Calculated properties

Q: What does SCAN+rVV10 give for SrRbCsH4 (Cmcm, No. 63)?
A: The ΔEf is -0.4 eV per atom.

Q: What does r²SCAN+U+rVV10 give for VTl2Cl4 (I4/mmm, No. 139)?
A: The electron effective mass m* is 0.67 m_0.

Q: What does DFT (r2SCAN) give for Ru-99 Mossbauer data on In3Ru2Sc3 (P-62m, No. 189)?
A: The chemical isomer shift of Ru relative to ruthenium metal is -0.19 mm/s, the Mössbauer quadrupole coupling of ruthenium is 0.49 mm/s, the Vzz at the Ru nucleus is 6.35 ×10²¹ V/m² and the asymmetry parameter η of the Ru EFG tensor is 0.00.

Task: estimate the DFT (r2SCAN) result for BiCoSb (Pmn21, No. 31).
Answer: 11 component of the elastic stiffness tensor in Voigt notation 122 GPa, 12 component of the elastic stiffness tensor in Voigt notation 95.5 GPa, 13 component of the elastic stiffness tensor in Voigt notation 42.1 GPa, 22 component of the elastic stiffness tensor in Voigt notation 156 GPa, 23 component of the elastic stiffness tensor in Voigt notation 54.7 GPa and 33 component of the elastic stiffness tensor in Voigt notation 212 GPa

Q: What does r²SCAN+rVV10 give for C8H5ClN2O2 (P21/c, No. 14)?
A: The nearest-neighbour bond length d(C–Cl) is 1.74 Å.

Task: estimate the DFT (r2SCAN) result for IrCo2 (Pnma, No. 62).
Answer: Co-projected spin moment magnitude from a calculation with spin-orbit coupling 2.09 μ_B, Ir-projected spin moment magnitude from a calculation with spin-orbit coupling 0.76 μ_B and total spin magnetic moment with spin-orbit coupling 4.75 μB per formula unit

Q: What does r²SCAN+U give for CrY2SbO7 (Imma, No. 74)?
A: The root-mean-square displacement of Y along one axis at 0 K is 0.038 Å, the root-mean-square displacement of Cr along one axis at 0 K is 0.035 Å, the root-mean-square displacement of Sb along one axis at 0 K is 0.027 Å and the root-mean-square displacement of O along one axis at 0 K is 0.053 Å.

Q: What does DFT (r2SCAN) give for Au5Cu4Mg (P4/mmm, No. 123) (remark: metallic, and in good metals electrons carry most of the heat)?
A: The B/G is 5.60, the longitudinal sound velocity is 3.49 km s⁻¹, the speed of sound (transverse waves) is 1.33 km s⁻¹, the average sound velocity is 1.50 km s⁻¹, the T_Debye is 181 K and the theoretical minimum κL is 0.56 W m-1 K-1.